* cristobalite-like GeSe2 (space group I-42d), bands: hse06, direction: fastest, kelvin: 300, field: 20, length: 50, deformation: 0.5: ensemble Monte Carlo (on r²SCAN's valleys corrected by HSE06, with an input set by hand) (remark: with an input chosen by hand) electron peak velocity v_peak 0.62 10⁷ cm/s, field strength at which the electron drift velocity rises to 90% of its maximum 85 kV/cm, field strength at which the electron drift velocity v_d peaks 120 kV/cm, relative decrease in electron velocity between the peak-velocity field and twice that field 23 %, electron drift velocity at 20 kV/cm 0.162 10⁷ cm/s, average energy per electron in an electric field of 20 kV/cm 0.043 eV
* NaYCd2Te2Se2 (space group P-3m1), bands: hse06, direction: fastest, kelvin: 300, field: 100, length: 50: ensemble Monte Carlo (on r²SCAN's valleys corrected by HSE06) electron peak velocity v_peak 0.63 10⁷ cm/s, field strength at which the electron drift velocity rises to 90% of its maximum 110 kV/cm, electron drift velocity at 100 kV/cm 0.52 10⁷ cm/s, average energy per electron in an electric field of 100 kV/cm 0.080 eV, average electron velocity over the first 50 nm at 100 kV/cm 0.51 10⁷ cm/s, longitudinal electron mobility (∥ E, Monte Carlo) 63 cm2/V·s